r2SCAN gives BaBiO3 (100) in #221 a surface energy γ of 0.66 J/m^2.
r2SCAN+rVV10 gives La2Bi in I4/mmm a plasma energy ħω_p of 2.83 eV, an rms electron group velocity at EF of 3.60 ×10⁵ m/s, a ħω_p,min of 1.47 eV and a max. plasma freq. of 3.31 eV.
r2SCAN+SOC predicts that MoCoB in #62 (remark: The undoped crystal's own electrons and holes change the coefficient by 10 μV/K or more up to 10²¹ per cm³ at 300 K, up to 10²¹ at 600 K and up to 10²¹ at 900 K, and the second set's often at heavier doping and lower temperature too. Those values hang on the overlap, and on giving electrons and holes the same relaxation time. r2SCAN can close a real gap. HSE06 gives these bands no gap) has an intrinsic carrier density at room temperature of 1.2e+21 cm⁻³, an intrinsic carrier density at 600 K of 1.6e+21 cm⁻³ and an intrinsic carrier density at 900 K of 2.2e+21 cm⁻³.
HSE06+SOC predicts that the junction between InxGa1−xP (x = 0.1875) and Si1−xGex (x = 0.90625) (substrate: In0.125Ga0.875P(110)) (remark: this method failed a lab check: barrier for electrons) has a conduction band step from In0.1875Ga0.8125P to Si0.09375Ge0.90625 of -0.465 eV.
PBEsol predicts that CdMgSSe in Pmm2 has a ρ of 4.063 g/cc, a mean nearest-neighbor separation of 2.524 angstrom, an a-axis length of 4.176 angstrom, a unit-cell edge length b of 4.179 angstrom, a lattice parameter c of 11.61 angstrom and an average distance from the Mg site to its 4 nearest neighbors of 2.488 angstrom.
r2SCAN with HSE06's shift predicts that non-crystalline Ge0.44S0.23Te0.22Se0.11 (remark: a learned potential made the glass; this method failed a lab check: Tauc gap, between like materials) has a computed Tauc gap of 0.733 eV.
r2SCAN+rVV10 gives HfVSe4 in #12 a saturation magnetisation μ_0M_s of 0.096 T and a spin polarisation P(EF) of 46 %.
r2SCAN+rVV10 gives BiSbTe2S in #160 (for T = 300 K) a median group velocity of heat-carrying phonons along the direction of lowest thermal conductivity of 1.0 km s⁻¹ and a median phonon lifetime (heat-carrying modes, minimum-κ direction) of 64 ps.
GFN1-xTB (tight binding) predicts that ZrS3 in #11 (-2.4% biaxial strain parallel to (001)) (remark: doubtful: it relaxed to a cell whose proportions differ from the given one's by over 8%) has an E(ε) − E(0) of 8.518 meV/atom and a ⟨σ∥⟩ (tension positive) of -3.136 GPa.
r2SCAN+rVV10 predicts that P63/mmc Zr(0001) on Cmcm YGe(111) has an interface separation energy of 2.68 J/m^2, a shortest film–substrate distance of 2.79 angstrom and a Φ(Zr) − Φ(YGe) of 0.616 eV.
r2SCAN gives CoPt5Zn4 in #123 a principal component of the electric field gradient at the cobalt site of -6.05 ×10²¹ V/m², an asymmetry parameter η of the Co EFG tensor of 0.00, an absolute value of the nuclear quadrupole coupling constant of cobalt of 61.5 MHz and a highest NQR transition frequency for Co of 13.2 MHz.
r2SCAN+rVV10 predicts that Ba6SnO2 in #12 has a relative change in magnetic moment per unit volumetric strain, (dM/M)/(dV/V) of 0.03 and a bulk modulus −V(∂P/∂V) of 9.5 GPa.